Computed values

crystal; system; theory; site-energy difference ΔE (In0.5Al0.5P interior − In0.5Ga0.5P interior) [eV]
Cl as an interstitial at the interface of In0.5Al0.5P on In0.5Ga0.5P(001); 1.55×10¹⁴ per cm²; HSE06; -0.14